Task: estimate the r²SCAN with HSE06 band edges result for the aluminum vacancy in trigonal AlGeO3 (P-31m).
Answer: emission linewidth at room temperature for electron capture by the -2 charge state 0.62 eV